DFT results

Pb6CdTe7 in I4/mmm | GFN1-xTB (tight binding) | unit-cell volume (28 atoms) 842.5 Å³ | volume per atom 30.09 Å³
MgMn6Ga3As3 in P-6m2 | PET-OMat-S (machine-learned potential) | unit-cell volume 186.5 Å³ | number of formula units Z 1 | volume per atom 14.34 Å³
LiMgH2(BH4) in C2 | r2SCAN | unit-cell volume 161.6 Å³ | number of formula units Z 2
Sc4GaSiO in Cmcm | r2SCAN | unit-cell volume (28 atoms) 508.2 Å³
Ag3VIrO5 in P1 | PBE+U | unit-cell volume 274.4 Å³ | number of atoms in the cell 20 | volume per atom 13.72 Å³
KAgLa2Cd2F12 in P-6 | r2SCAN | unit-cell volume 249.0 Å³ | number of formula units Z 1
CaCuBN in P4/nmm | PBEsol | unit-cell volume 95.84 Å³ | number of atoms in the cell 8 | volume per atom 11.98 Å³
Ag2BiNi2V2O8(AsO4) in I41/acd | r2SCAN+U | unit-cell volume 1947 Å³ | number of formula units Z 8
SnGeS4 in Pc | PET-MAD-S 1.6 (machine-learned potential) | unit-cell volume 311.4 Å³ | number of formula units Z 2
RbKNaP in P63mc | r2SCAN | unit-cell volume 257.5 Å³ | number of formula units Z 2 | volume per atom 32.18 Å³
CdAgZn in P-6m2 | WC | unit-cell volume (Z = 1) 50.92 Å³
Ca2YAgSe4 in P2/m | MS0 | unit-cell volume 203.2 Å³ | number of atoms in the cell 8 | volume per atom 25.41 Å³